First-principles data

Crystal	Symmetry	Method	Result
Os2 Si3	Pbcn, orthorhombic	B3LYP	unit-cell volume 576.0 Å³; number of formula units Z 8
Ca1 Pd1 Y2	P4/mmm, tetragonal	r2SCAN	unit-cell volume 118.5 Å³; number of formula units Z 1
Al1 Ga3 Sb4	Cm, monoclinic	PET-OMAD-S (machine-learned potential)	unit-cell volume (16 atoms) 458.6 Å³; volume per atom 28.66 Å³
BaCaSbBr	R-3m	PBEsol	unit-cell volume (hexagonal axes) 890.8 Å³; number of atoms in the cell 24
B1 Nd1 Pt2	P6222, hexagonal	PBE	unit-cell volume 208.6 Å³; number of formula units Z 3; volume per atom 17.38 Å³
MgZr2Ga2	P4/mbm	r2SCAN	unit-cell volume (Z = 2) 193.0 Å³
CdIn2Se2S2	F-43m	r2SCAN	unit-cell volume (56 atoms) 1400 Å³
W	Pm-3n, cubic	SevenNet-l3i5 (machine-learned potential)	unit-cell volume (8 atoms) 131.7 Å³
Hg1 Mg5 Se2 Te4	P3m1, trigonal	PET-OMat-S (machine-learned potential)	unit-cell volume (Z = 1) 390.1 Å³; volume per atom 32.51 Å³
Pd1 Rh4 Ti5	P4/mmm, tetragonal	PBEsol	unit-cell volume (10 atoms) 145.9 Å³; volume per atom 14.59 Å³
LiGaGeSiN4	I-4	r²SCANh	unit-cell volume 164.5 Å³; number of formula units Z 2
Ag1 Ba1 La1 S3	Cmcm, orthorhombic	r2SCAN	unit-cell volume 632.3 Å³; number of formula units Z 4